{"compound": "ScMoO₄", "space_group": "C2/m", "method": "r²SCAN", "density ρ [g/cm3]": 4.95, "energy relative to competing phases [meV atom⁻¹]": 50, "E_coh per atom [eV/atom]": 6.31}
{"compound": "HgSnSeTe", "space_group": "P4/mmm", "method": "GGA-PBEsol", "V/N [Å³/atom]": 27}
{"compound": "boron-doped silicon grown at 1200 °C with a dopant concentration of 10^20.3 cm⁻³", "method": "VASP (PBEsol with hybrid band edges)", "log₁₀ of the free-hole density n_h in cm⁻³": 20.30, "E_A − E_V [eV]": 0.0274, "dopant chemical potential relative to saturation [eV]": 0.210}
{"compound": "CsCu₄Se₃", "space_group": "P4/mmm", "method": "r2SCAN+rVV10", "relative contribution of selenium p orbitals to the density of states at the Fermi energy [%]": 51}
{"compound": "Cs₂FeF₆", "space_group": "I4/mmm", "method": "r²SCAN", "maximum local moment m_max [μB]": 3.11, "net magnetization [T]": 0.26, "min(E_non-FM) − E_FM [meV per magnetic atom]": 0.0}
{"compound": "wurtzite cadmium selenide", "space_group": "P6₃mc", "method": "PET-OMAD-S (machine-learned potential)", "bulk modulus K [GPa]": 51, "experiment": "bulk modulus = 53 GPa"}
{"compound": "sodium tetrafluoroaurate", "space_group": "P4/mbm", "method": "HSE", "theoretical min. direct gap [eV]": 4.20}
{"compound": "platinum dioxide", "system": "2D slab, two monolayers stacked with a 180° twist, oxygen above deeper-lying oxygen", "method": "vdW-DF-C09", "interlayer binding energy E_b of the two sheets [J/m²]": 0.651}
{"compound": "ZrHfNb₂N₄", "space_group": "P-6m2", "method": "GGA-PBEsol", "density ρ [g/cm3]": 9.674, "average nearest-neighbor distance [Å]": 2.212, "a [Å]": 3.034, "lattice parameter c [Å]": 11.01, "mean distance d_avg of the 6 nearest atoms from the Hf site [Å]": 2.247}
{"compound": "B2 ScRu", "space_group": "Pm-3m", "system": "-1% biaxial strain in the (001) plane", "method": "PET-MAD-S 1.6 (machine-learned potential)", "E_strained − E_unstrained [meV atom⁻¹]": 2.432, "half-trace of the in-plane stress tensor (compression negative) [GPa]": -2.549}
{"compound": "MgPt₇Ag", "space_group": "P312", "method": "GGA-PBE", "V/N [Å³/atom]": 16}
{"compound": "Na₃Sc₃Ag₆As₄P₂", "space_group": "P321", "method": "PET-MAD-S 1.6 (machine-learned potential)", "V/N [Å³/atom]": 19}
{"compound": "Eu₄Bi₂O", "space_group": "I4/mmm", "method": "r2SCAN+U, with Eu²⁺ and U = 5 eV", "bottom of the unoccupied 4f states (r2SCAN+U) [eV]": 8.6, "highest filled 4f level in r2SCAN+U [eV]": -1.5}
{"compound": "In2VPO8", "space_group": "Amm2", "system": "+3.6% biaxial strain in the (001) plane, other dimensions held", "method": "GGA-PBEsol", "electron effective mass m* [m_e]": 0.55}
{"compound": "TaMoSe4", "system": "sheet, -3% uniaxial strain in its plane, at right angles to a shortest lattice vector", "method": "GGA-PBE", "theoretical bandgap [eV]": 0.0}
{"compound": "Sc₃Ru₃BAs₂", "space_group": "P-62m", "method": "r²SCAN", "V/N [Å³/atom]": 15}